First-principles data

Ga$_2$(BO$_3$)F$_3$ [R32]
functional: r2SCAN meta-GGA
conventional cell volume (hexagonal axes, Z = 3): 256.0 Å³

Cd$_4$S$_3$Se [Cm]
functional: Stillinger-Weber (force field)
conventional cell volume: 408.4 Å³
number of formula units Z: 2

Hf$_2$Sn$_2$S$_5$Se$_3$ [P3m1]
functional: rev-vdW-DF2
conventional cell volume: 285.1 Å³
number of atoms in the cell: 12

BaAu$_3$ [R-3m]
functional: PET-OMat-S (machine-learned potential)
conventional cell volume (hexagonal axes, 12 atoms): 324.3 Å³

ZrTa$_2$W [P4/mmm]
functional: DFT (PBEsol)
conventional cell volume: 72.44 Å³
number of formula units Z: 1
volume per atom: 18.11 Å³

SrPtH$_4$ [Immm]
functional: revTPSS
conventional cell volume (Z = 2): 144.7 Å³

Ti$_2$FeCoSb$_2$ [R3m]
functional: r2SCAN meta-GGA
remark: doubtful
conventional cell volume (hexagonal axes, 18 atoms): 311.1 Å³
volume per atom: 17.28 Å³

TlPdCl$_3$ [Pm-3m]
functional: r2SCAN meta-GGA
conventional cell volume (Z = 1): 120.6 Å³